Simulation summary

Calculations on LiMgPtSn (F-43m) with DFT (PBE) yield a unit cell volume of 277.1 Å³ and a number of formula units Z of 4.

With PBEsol+D3(BJ), we obtain for BSe (P-3m1) a cell volume of 61.22 Å³ and a number of atoms in the cell of 4.

With SevenNet-l3i5 (machine-learned potential), we obtain for Ti4Ni4Ge2PtSi (Pm) a conventional cell volume (Z = 1) of 168.3 Å³ and a volume per atom of 14.03 Å³.

Calculations on MgZnS2 (Pna21) with PET-OMat-S (machine-learned potential) yield a unit cell volume of 346.5 Å³ and a number of formula units Z of 4.